Calculations on CdSe5Zn4 (I-4m2, no. 119) with r2SCAN+rVV10 yield a magnetic moment per formula unit of 0.00 μB.
Calculations on N4Zr3 (C2/c, no. 15) with r²SCAN yield a total magnetic moment of 0.00 μB/formula unit.
With r2SCAN+U, we obtain for BaF8Na2Np (I-4m2, no. 119) a net magnetisation per formula unit of 3.0 μB.
Calculations on Ag12Al12S11Se12Te (P1, no. 1) with r2SCANh yield a magnetic moment per formula unit of 0.00 μB.
Calculations on Mn2SSe (P3m1) with TPSS (remark: not the ground state) yield a magnetic moment of 9.98 μB per formula unit.
Calculations on Ho2O2Sb (I4/mmm, no. 139) with r²SCAN (remark: other calculations of this phase find no net moment) yield a total spin moment of 7.79 μB per formula unit.
With r²SCAN, we obtain for NaO3V (R3c, no. 161) a total spin moment per formula unit of 0.00 μB.
With r²SCAN, we obtain for RuNb2O6 (Pbcn) a magnetic moment of 0.00 μB/formula unit.
Calculations on LiCrF4 (Cmmm) with r²SCAN (remark: the magnetic order is undecided) yield a magnetic moment of 3.0 μB/formula unit.
Calculations on BaHfTe2 (P6_3/mmc, no. 194) with r²SCAN yield a net magnetisation per formula unit of 0.00 μB.
With r²SCAN, we obtain for O12OsRb2Re2 (I4_1/a, no. 88) a total spin moment of 0.00 μB/formula unit.
With r2SCAN+D4, we obtain for GeS (Cmcm, no. 63) a total magnetic moment per formula unit of 0.00 μB.
With r²SCAN, we obtain for IrPt4Se4 (P2_1/c, no. 14) a total magnetic moment of 0.00 μB/formula unit.
Calculations on Cu2HgSeSiTe3 (Cm, no. 8) with HSE yield a magnetic moment of 0.00 μB per formula unit.
Calculations on CaZr(SO4)3 (R3c) with HSE yield a total spin moment of 0.00 μB per formula unit.
With RPBE, we obtain for CoZr2 (I4/mcm, no. 140) a magnetic moment of 0.00 μB per formula unit.
Calculations on AgBaMnSb2 (I-4m2, no. 119) with GGA-PBE yield a magnetic moment per formula unit of 4.0 μB.
With r²SCAN, we obtain for ClOSm (P4/nmm, no. 129) (remark: 4f moments left out) a total magnetic moment per formula unit of 0.00 μB.
With GGA-PBE, we obtain for Cs7PTe2 (P6_3/mmc, no. 194) a magnetic moment of 0.00 μB/formula unit.
Calculations on HoCCl6 (P2/m) with r2SCAN+rVV10 (remark: 4f moments left out) yield a net magnetisation per formula unit of 0.00 μB.
Calculations on Be2C2Si (P-4m2, no. 115) with r2SCAN+rVV10 yield a total magnetic moment of 0.00 μB/formula unit.
With r²SCAN, we obtain for Cs4Ge8Sn (P1, no. 1) a net moment of 0.00 μB/formula unit.
With r2SCAN+rVV10, we obtain for LiMgPS4 (I-4) a total magnetic moment of 0.00 μB/formula unit.
With r²SCAN, we obtain for B2CrHf (Amm2, no. 38) a magnetic moment of 0.00 μB per formula unit.
With r²SCAN, we obtain for CuNb2PS2 (P6_3mc, no. 186) a net magnetisation per formula unit of 0.00 μB.
With LDA+SOC, we obtain for antiperovskite Mn4N a total magnetic moment of 10.23 μB per formula unit.
Calculations on Be2GdIr2 (I4/mmm, no. 139) with r²SCAN yield a net moment per formula unit of 0.00 μB.
Calculations on NiSb5V3 (P1, no. 1) with r2SCAN+rVV10 yield a magnetic moment per formula unit of 0.00 μB.
Calculations on DyRhSi (Pnma, no. 62) with r²SCAN (remark: 4f moments left out) yield a net moment of 0.00 μB/formula unit.
Calculations on CsN4O2Pa3 (P2_1/m, no. 11) with r2SCAN+rVV10 yield a magnetic moment per formula unit of 0.00 μB.
With PBEsol+SOC, we obtain for Co5Si (P2/m, no. 10) (remark: another spin order may be lower) a magnetic moment of 6.16 μB per formula unit.
Calculations on IrLa6O12 (R-3, no. 148) with WC (remark: other calculations of this phase find no net moment) yield a net moment per formula unit of 3.00 μB.